Computed values

According to r²SCAN, against HSE06's band edges, a W_Ta center in Ba2Ta2O7 (Cmcm) has a defect's donor level, below the conduction-band bottom of 0.80 eV and a defect's deepest level, from the nearer band edge of 0.80 eV.